Crystal, Symmetry, Case, Functional, Remark, Result
C13H15ClN2O4, P-1, -, r2SCAN+rVV10, -, mean Bader charge on carbon atoms 0.39 e; mean Bader charge on hydrogen atoms 0.09 e; mean Bader charge on oxygen atoms -1.18 e; mean Bader charge on nitrogen atoms -0.70 e; mean Bader charge on chlorine atoms -0.30 e
Mg2Ni3O8, C2/m, -, r2SCAN+U, -, nearest-neighbour bond length d(Ni–O) 1.83 Å; nearest-neighbour bond length d(Mg–O) 2.02 Å
AlCdInSc, Pmmm, -, TM, -, average DOS within approximately ±0.2 eV of the Fermi level 0.339 states/eV per atom
AsFeHLiO5, P-1, -, r2SCAN+U, -, energy above the hull (EAH) 0.0 meV per atom; theoretical density 3.87 g/cm³
AuGe2Sc2, P4/mbm, -, DFT (r2SCAN), -, C_abs/V of a small sphere in water (400–700 nm) 14 μm²/μm³; C_abs/V of a small sphere in water (700–1350 nm) 5.5 μm²/μm³
kapellasite (Cl2Cu3H6O6Zn), -, "neutral point defect Zn(Cu), supercell size: 36 atoms, reference: pure elements", SevenNet-0 (machine-learned potential), -, defect formation enthalpy ΔH_f -1.84 eV
K2Cr2HAsO10, P32, -, DFT (r2SCAN), -, energy separation between the two highest valence bands 0.00 eV
CdMgO4Zn2, I-42m, -, DFT (r2SCAN), -, m_e* (DOS) 0.23 m0; effective density of states in the conduction band at 300 K 2.8e+18 cm⁻³; energy separation to the next conduction band 4.32 eV; effective mass of holes 1.8 m0; valence-band density-of-states effective mass 2.0 m0; effective density of states in the valence band at 300 K 7.2e+19 cm⁻³
Bi2NiGeO6, R3, -, r2SCAN+U, -, phonon free energy at 50 K 58 meV per atom; phonon free energy at 100 K 56 meV per atom; phonon free energy at 200 K 44 meV per atom; phonon free energy at 298 K 25 meV per atom; phonon free energy at 600 K -73 meV per atom; phonon free energy at 1000 K -258 meV per atom
Mg2BN2Cl, P-6m2, -, hybrid DFT (HSE06), -, net magnetic moment μ 0.00 μB/atom
CrTiSiC3, P3m1, -, WC, doubtful: it includes the strain energy of another functional's geometry, formation energy from the elements 0.10 eV atom⁻¹
Nb2Se9, P-1, "point defect V(Se), Wyck. 2i, x/a = 0.23, y/b = 0.43, z/c = 0.09", r2SCAN+rVV10 with HSE06 band edges, "further charges may be stable; From another starting structure this defect rearranged the whole cell, so a lower form exists, its energies are upper limits, and its levels may be wrong", "0–0 transition energy for hole capture starting from charge state -2 0.90 eV; Franck-Condon shift d_FC for capture of a hole by a center of charge -2 0.31 eV; average vibrational quantum for hole capture by a center of charge -2 12 meV; ΔE_b (classical, nonradiative hole capture, q = -2) 0.28 eV; free-to-bound emission peak (radiative hole capture, initial q = -2) 0.59 eV; emission linewidth at 300 K for hole capture by the -2 charge state 0.30 eV"
Br6GeK2Zn, R3, -, r2SCAN+rVV10, -, electron effective mass m* 0.63 m0
Pb4(CO3)Cl6·H2O, P21/m, "neutral point defect V(C), C-rich growth conditions", r2SCAN+rVV10, -, defect formation enthalpy ΔH_f 5.96 eV
NbW3Se6Te2, P3m1, -, HSE06+D3(BJ), -, average DOS within approximately ±0.4 eV of the Fermi level 0.203 states/eV per atom
Ca2Co3O8, P63mc, -, r2SCAN+U, -, ratio of bulk modulus to shear modulus 4.26; v_l 6.53 km/s; transverse wave speed c_T 2.76 km/s; average speed of sound 3.12 km/s; Debye temp. 411 K; amorphous limit of the lattice thermal conductivity 1.3 W m-1 K-1
CuOs2F12, P-1, -, r2SCAN+U+rVV10, -, energy above the hull (EAH) 0.0 meV per atom; theoretical density 5.91 g/cm³; heat of formation with spin-orbit effects included -1.957 eV atom⁻¹
HfSn on top of GaAs (100), -, -, DFT (r2SCAN), -, energy per unit interface area 0.26 J/m2
As2CuZr6 (0001), P-62m, "top layer Zr3Cu, then Zr3As2 and, on the other side, top layer Zr3As2, then Zr3Cu", DFT (r2SCAN), -, average surface energy 1.77 J/m2; average isotropic surface stress (positive = tensile) 1.9 N/m
Ba2F8Re, C2/m, -, r2SCAN shifted to the HSE06 gap, -, "photon energy at which the direct absorption coefficient reaches 1 μm⁻¹ 4.28 eV; calculated energy difference ΔE (absorption onset minus band gap) 0.24 eV; photon energy at which the direct absorption coefficient reaches 10 μm⁻¹ 8.14 eV; linear absorption coefficient (direct transitions, 589 nm) 0.00 per μm; ideal solar cell efficiency η (thickness L = 0.5 μm, direct absorption) 0.0 %"
BaO13Ti6, P-1, -, DFT (r2SCAN), -, C45 -1.2 GPa; C46 -5.2 GPa; C56 3.3 GPa
La2Te5, Cmcm, -, r2SCAN+rVV10, -, "intraband plasma frequency 5.36 eV; rms band velocity at the Fermi level 14.2 ×10⁵ m/s; ρ_0λ product 24.6 ×10⁻¹⁶ Ω m²; ħω_p,min 0.15 eV; ω_p,max 6.60 eV; product of resistivity and electron mean free path along the most favourable axis 16.3 ×10⁻¹⁶ Ω m²"
H6Ir2MgTh, R-3m, -, DFT (r2SCAN), -, electric field gradient V_zz at Th -26.0 ×10²¹ V/m²; (V_xx − V_yy)/V_zz at the Th site 0.00; unsigned quadrupole coupling constant (QCC) of Th 1952 MHz; position of the highest-frequency peak in the thorium NQR spectrum 586 MHz; electric field gradient V_zz at Mg 2.37 ×10²¹ V/m²; (V_xx − V_yy)/V_zz at the Mg site 0.00
YCuSe2, C2/m, Ni on Cu's site, DD-RSH-CAM, -, E(+1/0) - E_VBM 1.30 eV; E_CBM - E(+1/0) 0.95 eV
C12H10ClN3O4, P-1, -, r2SCAN+rVV10, -, formation energy from the elements -0.21 eV atom⁻¹
Y3Pt2Sn3, Cmcm, -, DFT (r2SCAN), -, mean Bader charge on yttrium atoms 1.69 e; mean Bader charge on platinum atoms -1.78 e; mean Bader charge on tin atoms -0.51 e
Cs4KMn3Br12, Im-3m, -, hybrid DFT (HSE06), -, calculated energy band gap 0.00 eV
Mg3BN3, P4/mmm, -, DFT (PBEsol), -, lowest optical-branch frequency at the BZ center (negative for an imaginary mode) 145.5 cm^-1
AsPd6Sn, P4/mmm, -, DFT (r2SCAN), -, DOS at the Fermi level 0.46 per eV per atom
N4O2Sr3Ta2, I4/mmm, -, DFT (r2SCAN), -, calculated energy band gap 0.00 eV
Bi2PtSc6, P-62m, -, DFT (r2SCAN), -, Fermi-level DOS including spin-orbit effects 0.68 per eV per atom
AlCr4V, P4/mmm, -, DFT (r2SCAN), -, volume scaling exponent of the magnetic moment 1.89; bulk modulus (K) 114 GPa